DFT results

Calculations on CoPtCuAl3 (Pmm2, No. 25) with PBEsol+DMFT yield a Sommerfeld parameter γ of 82.92 mJ/(mol K²). Calculations on Fe2Mn3Ni (C2/m, No. 12) with PBEsol+DMFT (remark: not the ground state) yield a Sommerfeld parameter γ of 48.540 mJ/(mol K²).